Simulation summary

When Mg2CdSc6In3 [C2/m] (+2.4% biaxial strain in the (100) plane) is calculated with DFT (r2SCAN) (remark: without LO-TO splitting), the top optical phonon is 286 cm⁻¹.
We ran PET-MAD-S 1.6+D3(BJ) (machine-learned potential) on KZn2AlS4 [I-42m] (remark: without LO-TO splitting) and found that its top optical phonon is 463 cm⁻¹.
When BaNb2O3(PO4)2 [R-3c] is calculated with DFT (r2SCAN) (remark: without LO-TO splitting), the top optical phonon is 1191 cm⁻¹.
We ran r2SCAN+rVV10 on PdGeS$_3$ [No. 12] (remark: without LO-TO splitting) and found that its top optical phonon is 429 cm⁻¹.
We ran DFT (r2SCAN) on Ba(AsF$_6$)F [No. 2] (remark: without LO-TO splitting) and found that its top optical phonon is 704 cm⁻¹.
When InGaAsSb [Pmm2] (-1.5% uniaxial strain along [100]) is calculated with DFT-PBEsol (remark: without LO-TO splitting), the top optical phonon is 234 cm⁻¹.
When Bi$_2$Sn$_5$S$_8$ [No. 164] is calculated with r2SCAN+rVV10 (remark: has imaginary modes; without LO-TO splitting), the top optical phonon is 257 cm⁻¹.
We ran HSE06+D3(BJ) on NbPtS$_3$Se [No. 156] (remark: without LO-TO splitting) and found that its top optical phonon is 411 cm⁻¹.
When RbLuF$_4$ [No. 63] is calculated with DFT (r2SCAN) (remark: without LO-TO splitting), the top optical phonon is 537 cm⁻¹.
We ran EAM (force field) on Zr6WPt [I4/mmm] (at 3 GPa) (remark: doubtful: it relaxed to a cell whose proportions differ from the given one's by over 8%; without LO-TO splitting) and found that its top optical phonon is 212 cm⁻¹.
When Sn$_5$O$_2$(PO$_4$)$_2$ [No. 2] is calculated with DFT (r2SCAN) (remark: without LO-TO splitting), the top optical phonon is 1087 cm⁻¹.
When Y$_2$IrSi [No. 38] is calculated with DFT-PBEsol (remark: without LO-TO splitting), the top optical phonon is 331 cm⁻¹.